Calculated properties

Crystal; Symmetry; Theory; Result
single-layer Sb2Te3 contacted by Mo(111); -; r2SCAN+rVV10; "Wad (unrelaxed) 2.414 J m-2; equilibrium interlayer distance deq 1.774 Å; WF of the contact 3.990 eV; sheet-induced vacuum level shift 0.164 eV"
orthorhombic W5Pt; #65; PET-OMat-S (machine-learned potential); "Voigt–Reuss–Hill shear modulus 86.40 GPa; E_VRH 235.4 GPa; Hill-averaged Poisson ratio 0.362; longitudinal wave speed cL in a polycrystal 4.564 km s⁻¹; polycrystalline shear wave velocity 2.123 km s⁻¹; Debye temperature from elastic constants 281.9 K"